{"compound": "rhombohedral Ta2V3Ga", "space_group": "R-3m", "method": "r²SCAN", "stiffness coefficient c11 [GPa]": 275, "stiffness coefficient c12 [GPa]": 165, "stiffness coefficient c13 [GPa]": 136, "stiffness coefficient c33 [GPa]": 359, "stiffness coefficient c44 [GPa]": 90.9, "stiffness coefficient c14 [GPa]": 8.3}
{"compound": "orthorhombic KAgCO3", "space_group": "Ibca", "system": "T/K = 300", "method": "r²SCAN", "phonon thermal conductivity [W m⁻¹ K⁻¹]": 1.5, "phonon thermal conductivity of the isotopically pure crystal [W m⁻¹ K⁻¹]": 1.5, "κL at 100 nm grain size [W m⁻¹ K⁻¹]": 1.2, "lattice thermal diffusivity [mm²/s]": 0.74, "CV/V [MJ/(m³ K)]": 2.03}
{"compound": "monoclinic Ba2La2O5", "space_group": "P21/c", "method": "r²SCAN", "onset of the high-absorption region (α ≥ 10/μm) [eV]": 4.834, "reflectivity at 589 nm [%]": 13.10, "589 nm refractive index": 2.134, "extinction coefficient k at 589 nm": 0.000, "193 nm refractive index": 2.400, "extinction coefficient k at 193 nm": 1.193}
{"compound": "rhombohedral MgBiO3", "space_group": "R-3", "method": "BEEF-vdW", "E_form [eV atom⁻¹]": -1.70}
{"compound": "orthorhombic SrIn2NpF8", "space_group": "Pmmm", "method": "r²SCAN+U", "local magnetic moment on Np [Bohr magnetons]": 2.62}
{"compound": "monoclinic SrBiGaO5", "space_group": "C2/c", "system": "holes", "method": "r²SCAN + spin-orbit coupling", "thermoelectric power at 600 K and a carrier density of 1e+18 cm⁻³ [μV/K]": 781, "thermoelectric power at 600 K and a carrier density of 1e+19 cm⁻³ [μV/K]": 582, "thermoelectric power at 600 K and a carrier density of 1e+20 cm⁻³ [μV/K]": 384, "thermoelectric power at 600 K and a carrier density of 1e+21 cm⁻³ [μV/K]": 184}
{"compound": "cubic NiPt(CN)6", "space_group": "Fm-3m", "system": "T/K = 300", "method": "r²SCAN", "CV/V [MJ/(m³ K)]": 1.43}
{"compound": "monoclinic La2Bi4O9", "space_group": "C2", "method": "r²SCAN", "Bader partial charge averaged over La sites [e]": 2.20, "Bader partial charge averaged over Bi sites [e]": 1.82, "Bader partial charge averaged over O sites [e]": -1.30}